Simulation summary

crystal & space group & functional & remark & resistivity from phonons at 300 K (in the basal plane) [μΩ cm] \\
\hline
WNbGeSi3 & P4mm, #99 & DFT (PBEsol) & doubtful & 13.10 \\